Simulation summary

When SrPt2As2 (P21/c) (temperature: 600, bands: hse06, carriers: electrons, doping: 19) is calculated with perturbation theory (r²SCAN), the high-frequency dielectric constant ε_∞ used in the AMSET calculation is 15.6. We ran perturbation theory (r²SCAN) on parsonsite (Pb2UO2(PO4)2) and found that its high-frequency dielectric constant ε_∞ used in the AMSET calculation is 3.5. When 1T-SnSe2 (temperature: 600, bands: hse06, carriers: electrons, doping: 19) is calculated with perturbation theory (r²SCAN), the high-frequency dielectric constant ε_∞ used in the AMSET calculation is 9.2. When AgZn2InS4 (I-4) (temperature: 900, bands: hse06, carriers: holes, doping: 19) is calculated with perturbation theory (r²SCAN), the high-frequency dielectric constant ε_∞ used in the AMSET calculation is 6.0. We ran perturbation theory (r²SCAN) on Te8Se (C2) (temperature: 300, bands: hse06, carriers: holes, doping: 19) and found that its high-frequency dielectric constant ε_∞ used in the AMSET calculation is 19.0.